zircon-type ErPO4
functional: DFT-HSE06
ion-clamped dielectric constant: 3.03
refr. index: 1.74
optical birefringence: 0.092
reflectance R (hν < Eg): 0.073
electronic part of the polarisability (αel): 6.71 Å³ per formula unit
expt.: refractive index = 1.676 (at 589 nm, in the basal plane)

InS (I4/mmm)
functional: DFT-HSE06
ion-clamped dielectric constant: 10.7
refr. index: 3.28
optical birefringence: 0.254
reflectance R (hν < Eg): 0.283
electronic part of the polarisability (αel): 8.15 Å³ per formula unit

BaMnP2O7 (P21/c)
functional: DFT-HSE06
ion-clamped dielectric constant: 2.68
refr. index: 1.64
optical birefringence: 0.022
reflectance R (hν < Eg): 0.058
electronic part of the polarisability (αel): 13.3 Å³ per formula unit

Ga2GeSe4 (Cccm)
functional: DFT-HSE06
ion-clamped dielectric constant: 10.2
refr. index: 3.20
optical birefringence: 0.118
reflectance R (hν < Eg): 0.275
electronic part of the polarisability (αel): 30.5 Å³ per formula unit

Y2GeO5 (P21/c)
functional: DFT-r2SCAN
ion-clamped dielectric constant: 3.59
ionic part of the relative permittivity: 8.31
refr. index: 1.90
optical birefringence: 0.052
reflectance R (hν < Eg): 0.096
electronic part of the polarisability (αel): 11.9 Å³ per formula unit
expt.: Y2GeO5 (phase not stated): refractive index = 1.848

SrB4S7 (Pmn21)
functional: DFT-r2SCAN
ion-clamped dielectric constant: 5.92
ionic part of the relative permittivity: 4.83
refr. index: 2.43
optical birefringence: 0.036
reflectance R (hν < Eg): 0.174
electronic part of the polarisability (αel): 28.8 Å³ per formula unit

GeNb2O6 (R3)
functional: DFT-HSE06
ion-clamped dielectric constant: 4.84
refr. index: 2.20
optical birefringence: 0.024
reflectance R (hν < Eg): 0.141
electronic part of the polarisability (αel): 16.5 Å³ per formula unit

NiHfTeO6 (P-31c)
functional: DFT-HSE06
ion-clamped dielectric constant: 3.99
refr. index: 2.00
optical birefringence: 0.189
reflectance R (hν < Eg): 0.111
electronic part of the polarisability (αel): 12.5 Å³ per formula unit